First-principles data

Formula, Symmetry, Method, Mean interband ε″ (800–2500 nm)
Cu1 Ni1, P-3m1, r²SCAN, 49